DFT (r2SCAN) predicts that YIrP (P-6m2) has a unit cell volume of 56.66 Å³ and a number of formula units Z of 1.
MACE-MPA-0 (machine-learned potential) gives In4GaAlN6 (Cm) a unit cell volume of 342.0 Å³, a number of atoms in the cell of 24 and a volume per atom of 14.25 Å³.
PET-OMat-S (machine-learned potential) predicts that LuMn2Si2 (I4/mmm) has a unit cell volume (10 atoms) of 151.5 Å³.
DFT-PBEsol gives Fe1 Li1 N1 (P6$_3$mc) a unit cell volume of 62.76 Å³ and a number of formula units Z of 2.
DFT (r2SCAN) predicts that Al1 In1 La2 O2 Sr4 (I4/mmm) has a unit cell volume of 540.9 Å³ and a number of atoms in the cell of 20.
DFT (r2SCAN) predicts that Pt2AuAl4 (C2/m) has a unit cell volume of 240.7 Å³ and a number of formula units Z of 2.
DFT (r2SCAN) gives InAl4Sb4P (Cm) a unit cell volume (20 atoms) of 567.3 Å³.
DFT-PBEsol predicts that In2 N1 P1 (P3m1) has a unit cell volume of 80.65 Å³ and a number of formula units Z of 1.
optPBE-vdW predicts that Al1 Ni1 Ti1 W1 (F-43m) has a unit cell volume (Z = 4) of 232.6 Å³.
r²SCAN+rVV10 gives TeS7 (P21/c) a unit cell volume of 859.8 Å³ and a number of atoms in the cell of 32.
DFT (r2SCAN) predicts that Mg1 O6 Ti2 Zn1 (C2/c) has a unit cell volume of 490.9 Å³ and a number of formula units Z of 4.
DFT (r2SCAN) predicts that BaPrNi2O6 (R-3) has a unit cell volume (hexagonal axes, Z = 6) of 719.4 Å³.
DFT (r2SCAN) predicts that SnMoO4 (P213) has a unit cell volume (Z = 4) of 392.6 Å³.
hybrid DFT (HSE06) predicts that B2 Li2 O5 Zn1 (P1) has a unit cell volume of 101.9 Å³ and a number of atoms in the cell of 10.
rev-vdW-DF2 predicts that Cd3Sb2S (P-6m2) has a unit cell volume (Z = 1) of 183.4 Å³ and a volume per atom of 30.56 Å³.
BEEF-vdW predicts that Br1 S1 Sc1 (C2/m) has a unit cell volume (Z = 4) of 370.2 Å³.
SevenNet-0+D3(BJ) (machine-learned potential) predicts that Al6ScInN8 (R-3m) has a unit cell volume (hexagonal axes) of 436.6 Å³ and a number of formula units Z of 3.
MACE-MPA-0 (machine-learned potential) predicts that Cu4ZnGe (P-1) has a unit cell volume of 78.18 Å³ and a number of formula units Z of 1.
DFT-PBE predicts that Bi1 Mn5 Zr12 (Immm) has a unit cell volume of 729.7 Å³ and a number of atoms in the cell of 36.
DFT (r2SCAN) gives Cu1 O1 (R3m) a unit cell volume (hexagonal axes, Z = 9) of 200.8 Å³ and a volume per atom of 11.15 Å³.
hybrid DFT (HSE06) predicts that Cu8 Ge1 Se6 (Pmn2$_1$) has a unit cell volume of 557.1 Å³ and a number of formula units Z of 2.
rigid-ion Morse (force field) gives rhombohedral BaTiO$_3$ (R3m) (remark: doubtful) a unit cell volume (hexagonal axes) of 192.4 Å³, a number of atoms in the cell of 15 and a volume per atom of 12.82 Å³.
DFT-PBEsol predicts that As1 Br2 Cd2 S4 Sb1 (Cm) has a unit cell volume of 466.8 Å³ and a number of formula units Z of 2.
DFT (r2SCAN) gives RbZnVO4 (Pna21) a unit cell volume (28 atoms) of 474.0 Å³.
MACE-MPA-0 (machine-learned potential) predicts that NaSb (P4/mmm) has a unit cell volume of 52.99 Å³ and a number of formula units Z of 1.
DFT-PBEsol predicts that H8 Sn1 Sr2 (C2/m) has a unit cell volume (Z = 2) of 312.9 Å³.
MACE-MPA-0 (machine-learned potential) gives B1 Cu1 Ti1 (P-3m1) a unit cell volume of 69.10 Å³ and a number of atoms in the cell of 6.
PET-OMat-S (machine-learned potential) gives La1 Mg3 Sc2 (P4/mmm) (remark: doubtful: it relaxed to a cell whose proportions differ from the given one's by over 8%) a unit cell volume (6 atoms) of 154.7 Å³.
DFT-PBE predicts that hexagonal Mn$_5$Si$_3$ has a unit cell volume of 196.7 Å³, a number of atoms in the cell of 16 and a volume per atom of 12.29 Å³.
r²SCAN+SOC predicts that Ta2Pb (I4/mmm) has a unit cell volume of 118.1 Å³ and a number of atoms in the cell of 6.
HISS predicts that Ba2 Bi1 Cd6 Sb1 (Amm2) has a unit cell volume of 595.3 Å³, a number of atoms in the cell of 20 and a volume per atom of 29.76 Å³.
MS2 gives SeO2 (P42/mbc) a unit cell volume (Z = 8) of 361.0 Å³ and a volume per atom of 15.04 Å³.